| compound | space group | system | theory | remark | result |
|---|---|---|---|---|---|
| Sc₃WO₇ | C222₁, orthorhombic | (110) facet, top layer a half layer of O, then 2 O, 2 Sc, 2 Sc, 2 O, 2 O and 2 O, from the bulk band edges | HSE06 | - | surface electron affinity 3.52 eV |
| Na2BaSiO4 | I-42m | - | r²SCAN | - | nearest neighbours (Si–O) 1.65 Å; nearest neighbours (Na–O) 2.26 Å; nearest neighbours (Ba–O) 2.82 Å |
| TlPO₂F₂ | Cmcm, orthorhombic | - | HSE06 | - | calculated band gap 5.26 eV |
| Ca2LuSbO6 | C2/m | - | r²SCAN | - | energy above hull 28 meV/atom; cohesive energy 5.73 eV/atom; density 6.06 g/cm³; formation energy with spin-orbit coupling -2.920 eV/atom |
| rhombohedral CuAlO₂(011̄2) on top of orthorhombic GeS(100) | - | - | r2SCAN+rVV10 with HSE06 band edges | - | valence offset (film less substrate) -1.03 eV; conduction offset (film less substrate) 0.778 eV |
| Rb₂Pd₃Se₄ | Fddd, orthorhombic | point defect As_Se, under the most favorable growth conditions for the defect | r2SCAN+rVV10 with HSE06 band edges | - | formation energy with Fermi level at valence band top (charge +1) 0.69 eV; formation energy with Fermi level at valence band top (charge 0) 0.92 eV; formation energy with Fermi level at valence band top (charge -1) 1.71 eV |
| ScNi₂Sn | P6₃/mmc, hexagonal | - | r²SCAN | - | bulk modulus 132 GPa |
| Ba₂LaAlSe₅ | Cmc2₁, orthorhombic | (010) facet, top layer Se, then Se | r2SCAN+rVV10 | - | filled surface states above valence top 0.82 eV; tensile surface stress averaged over directions -0.3 N/m |
| Ag₃Au₃Sn₂ | Pmm2, orthorhombic | superlattice with a 1 + 1 repeat | WC | - | density of states within about 0.4 eV of the Fermi level 0.285 states/eV per atom |
| cubic KCl(100) on top of orthorhombic As₂O₅(100) | - | - | r2SCAN+rVV10 with HSE06 band edges | - | valence offset (film less substrate) 1.46 eV; conduction offset (film less substrate) 4.26 eV |
| Ca₃RhAu₂ | Pnma, orthorhombic | - | r²SCAN | - | volume 24.7 Å³/atom |
| Zn₂SnSiAs₄ | I4̄, tetragonal | - | r2SCAN+rVV10 | - | density 5.20 g/cm³; energy above competing phases 7 meV/atom; cohesive energy 3.24 eV/atom |
| Ca₂B₂O₅ | P2₁/c, monoclinic | - | r²SCAN | - | nearest neighbours (B–O) 1.35 Å; nearest neighbours (Ca–O) 2.28 Å |
| MnIrPtAl | I-4m2 | - | r²SCAN | - | sizes of spin moments (with spin-orbit coupling, Mn) 3.84 μB |
| Zn₇Ga | I4/mmm, tetragonal | - | r²SCAN | elastically unstable | elastic constant (C11) 143 GPa; elastic constant (C12) 55.0 GPa; elastic constant (C13) 55.9 GPa; elastic constant (C33) 143 GPa; elastic constant (C44) -10.2 GPa; elastic constant (C66) -5.8 GPa |
| Ba₃Al(BO₃)₃ | R3̄, rhombohedral | - | r²SCAN | - | gap slope with pressure 76.2 meV/GPa; calculated gap slope with log volume -7.30 eV; calculated least direct gap slope with log volume -7.29 eV; hydrostatic bulk modulus 95.8 GPa |